Simulation summary

compound, symmetry, theory, result
Al₄BaNa₂O₁₆Si₄, Iba2, r²SCAN, vibrational entropy at 50 K 27 J/(mol K); vibrational entropy at 100 K 108 J/(mol K); vibrational entropy at 200 K 286 J/(mol K); vibrational entropy at 298 K 443 J/(mol K); vibrational entropy at 600 K 807 J/(mol K); vibrational entropy at 1000 K 1120 J/(mol K)
Pd8TeSe2, C2/m, r²SCAN, E above hull 72 meV atom⁻¹; energy of cohesion 3.84 eV atom⁻¹; density of states at the Fermi energy 0.48 per eV per atom; bare electronic specific heat coefficient γ 12.3 mJ/(mol K²); density 10.39 g cm⁻³; formation energy per atom including spin-orbit coupling -0.183 eV atom⁻¹
MgPd₂Sc₂, P4/mbm, r²SCAN, E above hull 0.0 meV atom⁻¹; energy of cohesion 4.33 eV atom⁻¹; density of states at the Fermi energy 0.80 per eV per atom; bare electronic specific heat coefficient γ 9.40 mJ/(mol K²); density 5.67 g cm⁻³
AlAuIn, P4/nmm, "r2SCAN, harmonic", ratio of the frequencies just above and just below the lowest phonon gap in r2SCAN (1 for a gapless spectrum) 1.31; phonon zero-point energy computed with the r2SCAN functional 27.5 meV atom⁻¹; r2SCAN vibrational entropy at 298 K 114.0 J/(mol K)
GeMoZr, Pnma, r²SCAN, Cv (T = 50 K) 13.8 J/(mol K); Cv (T = 100 K) 42.0 J/(mol K); Cv (T = 200 K) 63.6 J/(mol K); Cv (T = 298 K) 69.3 J/(mol K); Cv (T = 600 K) 73.5 J/(mol K); Cv (T = 1000 K) 74.4 J/(mol K)
Ag₂Au₄Ba₃Mg₂, P3̄m1, r²SCAN, E above hull 56 meV atom⁻¹; energy of cohesion 3.19 eV atom⁻¹; density of states at the Fermi energy 0.32 per eV per atom; bare electronic specific heat coefficient γ 8.2 mJ/(mol K²); density 7.68 g cm⁻³; formation energy per atom including spin-orbit coupling -0.554 eV atom⁻¹
Au3In2 with Zn on 1 of 12 Au sites, -, r²SCAN, excess volume relative to the pure elements 0.545 %; formation energy -0.219 eV/atom; energy above competing phases 0.013 eV/atom
LiO₁₂Pu₄, C2/m, r²SCAN, E above hull 102 meV atom⁻¹; energy of cohesion 5.50 eV atom⁻¹; density of states at the Fermi energy 0.09 per eV per atom; bare electronic specific heat coefficient γ 3.7 mJ/(mol K²); density 7.50 g cm⁻³; formation energy per atom including spin-orbit coupling -2.726 eV atom⁻¹